formula & space group & method & result \\
\hline
LiTa2H6 & C2/m & r2SCAN meta-GGA & average Bader charge of Li 0.89 e; average Bader charge of Ta 1.50 e; average Bader charge of H -0.65 e \\
GaPtO4 & I4_1md, no. 109 & r2SCAN meta-GGA & average Bader charge of Pt 1.88 e; average Bader charge of Ga 2.05 e; average Bader charge of O -0.98 e \\
SrLaMnO4 & Cmcm & r2SCAN+U & average Bader charge of Sr 1.58 e; average Bader charge of La 2.11 e; average Bader charge of Mn 1.78 e; average Bader charge of O -1.37 e \\
Co4PdS8 & C2/m & r2SCAN meta-GGA & average Bader charge of Co 0.79 e; average Bader charge of Pd 0.53 e; average Bader charge of S -0.46 e \\
Fe17Tb2C3 & R-3m, no. 166 & r2SCAN meta-GGA & average Bader charge of Tb 1.66 e; average Bader charge of Fe 0.05 e; average Bader charge of C -1.41 e \\
RuLaGeN & P4/nmm, no. 129 & r2SCAN meta-GGA & average Bader charge of La 1.82 e; average Bader charge of Ru -0.48 e; average Bader charge of Ge 0.36 e; average Bader charge of N -1.71 e \\
α-PtO2 & P-3m1, no. 164 & r2SCAN+rVV10 & average Bader charge of Pt 1.59 e; average Bader charge of O -0.80 e \\
Cr2Ba3O7 & P-1, no. 2 & r2SCAN+U & average Bader charge of Ba 1.55 e; average Bader charge of Cr 2.03 e; average Bader charge of O -1.24 e \\
Ti2Rb5F12 & P1, no. 1 & r2SCAN+U & average Bader charge of Rb 0.92 e; average Bader charge of Ti 2.38 e; average Bader charge of F -0.78 e \\
Li3GeF7 & Cm, no. 8 & r2SCAN meta-GGA & average Bader charge of Li 0.92 e; average Bader charge of Ge 2.82 e; average Bader charge of F -0.80 e \\
Cu2Bi2CaO4Se2 & I4/mmm, no. 139 & r2SCAN+rVV10 & average Bader charge of Ca 1.62 e; average Bader charge of Bi 1.83 e; average Bader charge of Cu 0.44 e; average Bader charge of O -1.23 e; average Bader charge of Se -0.61 e \\
Al3Pd3ZrY2 & Amm2, no. 38 & r2SCAN meta-GGA & average Bader charge of Y 1.66 e; average Bader charge of Zr 1.58 e; average Bader charge of Pd -2.39 e; average Bader charge of Al 0.76 e \\